According to r2SCAN shifted to the HSE06 gap, Sr2PtSbO6 in C2/m has a calculated absorption threshold measured from the band-gap energy of 0.17 eV, an optical absorption edge at 10 μm⁻¹ (direct transitions only) of 2.09 eV and an ideal solar cell efficiency for a 0.5 μm thick absorber with direct absorption only of 20.2 %.